We ran r²SCAN on hexagonal CaS [P6₃/mmc, No. 194] and found that its unit cell volume is 94.00 Å³, its number of formula units Z is 2 and its volume per atom is 23.50 Å³. When Fe2Ir5Ni2Si [P4/mmm] is calculated with DFT-LDA, the cell volume is 122.0 Å³, the number of formula units Z is 1 and the volume per atom is 12.20 Å³. When BaSn2O3 [C2/c] is calculated with HSE, the unit cell volume (24 atoms) is 504.0 Å³. We ran r2SCAN+rVV10 on triclinic VRuCoPt [P-1, No. 2] and found that its cell volume (4 atoms) is 50.92 Å³ and its volume per atom is 12.73 Å³. When monoclinic La₈CoNi₃ [Pm, No. 6] is calculated with r2SCAN+rVV10, the unit-cell volume is 314.4 Å³ and the number of formula units Z is 1. When rhombohedral BaSrPdGa [R3m, No. 160] is calculated with GGA-PBEsol, the unit cell volume (hexagonal axes, Z = 3) is 418.8 Å³. When triclinic Ag₂RuCO₂F₆ [P-1, No. 2] is calculated with r2SCANh, the cell volume (Z = 1) is 196.6 Å³. We ran PET-MAD-S 1.6 (machine-learned potential) on hexagonal Y₆MoSb₂ [P-62m, No. 189] and found that its unit cell volume (9 atoms) is 252.5 Å³ and its volume per atom is 28.05 Å³. We ran r2SCAN+D3(BJ) on trigonal In₂GaS₄ [P3m1, No. 156] and found that its unit cell volume (7 atoms) is 166.8 Å³ and its volume per atom is 23.84 Å³. We ran r²SCAN on trigonal ZrCrAs₂ [P-3m1, No. 164] and found that its unit cell volume (4 atoms) is 75.08 Å³ and its volume per atom is 18.77 Å³. When monoclinic La₃Co₂Ga₃ [C2/m, No. 12] is calculated with GGA-PBEsol, the conventional cell volume (Z = 2) is 335.4 Å³ and the volume per atom is 20.96 Å³. We ran r²SCAN on orthorhombic BiPb₂TaO₆ [Pmm2, No. 25] and found that its conventional cell volume is 169.1 Å³, its number of formula units Z is 1 and its volume per atom is 16.91 Å³. When cubic AgCdSb [F-43m, No. 216] is calculated with r²SCAN, the conventional cell volume (12 atoms) is 290.0 Å³ and the volume per atom is 24.17 Å³. When Mg3Pt4Ga [I4/mmm] is calculated with r²SCAN, the conventional cell volume is 243.2 Å³ and the number of atoms in the cell is 16. We ran MACE-MPA-0 (machine-learned potential) on Y3BiO [Pm-3m] and found that its unit cell volume (Z = 1) is 107.7 Å³. We ran MACE-MPA-0 (machine-learned potential) on cubic Sr₂ScPO₆ [Fm-3m, No. 225] and found that its cell volume is 454.0 Å³ and its number of atoms in the cell is 40. When rhombohedral Sn₃GeSi₁₀ [R3m, No. 160] is calculated with r²SCAN, the conventional cell volume (hexagonal axes, 42 atoms) is 974.8 Å³. We ran SCAN on tetragonal ordered Al₀.₅In₀.₅O [I4mm, No. 107] and found that its unit cell volume (8 atoms) is 119.2 Å³. When trigonal ScSiTe₃ [P-31m, No. 162] is calculated with PET-OMat-S+D3(BJ) (machine-learned potential), the volume of the conventional unit cell is 287.7 Å³ and the number of atoms in the cell is 10. When Ru3IrGa4 [R-3m] is calculated with SevenNet-l3i5 (machine-learned potential), the unit cell volume (hexagonal axes, 24 atoms) is 336.4 Å³. When orthorhombic La₂GaSiH₃ [Amm2, No. 38] is calculated with r²SCAN, the unit cell volume (14 atoms) is 223.6 Å³. We ran SevenNet-0 (machine-learned potential) on orthorhombic TiSnSe₄ [Imma, No. 74] and found that its unit-cell volume is 614.8 Å³ and its number of atoms in the cell is 24. When monoclinic Ca₂Cu₂Ag [C2/c, No. 15] is calculated with r²SCAN, the volume of the conventional unit cell is 423.8 Å³ and the number of atoms in the cell is 20. When 2H-Au is calculated with HISS, the unit-cell volume (2 atoms) is 35.25 Å³. We ran GGA-PBEsol on orthorhombic Sr₂Sc₂Se₅ [Ima2, No. 46] and found that its conventional cell volume (36 atoms) is 1017 Å³. When Hg(OH)F [P212121] is calculated with r²SCAN, the conventional cell volume is 204.3 Å³, the number of atoms in the cell is 16 and the volume per atom is 12.77 Å³. We ran GGA-PBEsol on tetragonal Pb₅S₂Se₂Te [I4mm, No. 107] and found that its cell volume V is 570.6 Å³, its number of formula units Z is 2 and its volume per atom is 28.53 Å³. When alpha-BiNbO₄ is calculated with r²SCAN, the unit cell volume is 336.0 Å³ and the number of formula units Z is 4. We ran r²SCAN on cubic Cs₂KMoCl₆ [Fm-3m, No. 225] and found that its volume of the conventional unit cell (40 atoms) is 1273 Å³ and its volume per atom is 31.83 Å³. We ran SevenNet-l3i5 (machine-learned potential) on rhombohedral NbRu₃Si₄ [R3, No. 146] and found that its conventional cell volume (hexagonal axes) is 338.9 Å³, its number of atoms in the cell is 24 and its volume per atom is 14.12 Å³. When monoclinic ScRh₆C₂S₂ [Pm, No. 6] is calculated with BLYP, the cell volume (Z = 1) is 163.5 Å³. When Ge2Si [Cmcm] is calculated with PET-OMat-S (machine-learned potential), the cell volume V (Z = 8) is 541.1 Å³.